Simulation summary

At the r2SCAN level, fluorite-type CoSi2 (Fm-3m) shows an enthalpy of formation of -0.40 eV per atom. Experiment gives CoSi2 (Fm-3m) a formation enthalpy of -24.6 kcal/mol (298 K).